According to MACE-MPA-0 (machine-learned potential), orthorhombic Sc$_{3}$P$_{2}$Se (space group Immm) has a wavenumber of the lowest-lying optical phonon at the Brillouin zone centre (negative if imaginary) of 108.2 cm^-1.
At the DFT-r2SCAN level, the (021) face of orthorhombic HfZrCuSi$_{4}$ (space group Cmcm) shows a surface formation energy of 1.84 J m-2.
At the DFT-r2SCAN level, Co2IrPt2 (space group I4/mmm) shows a modulus of elasticity in shear of 117 GPa and a Young's modulus of 304 GPa.
According to DFT-r2SCAN, orthorhombic SrAu (space group Pnma) has a number of 5d electrons per gold atom in filled states of 9.9 and a mean energy of the filled gold 5d states measured from the Fermi level of -4.67 eV.